wurtzite magnesium sulfide (No. 186) was studied in DFT (PBEsol), where its hole effective mass (harmonic mean over directions) equals 0.679 m_0.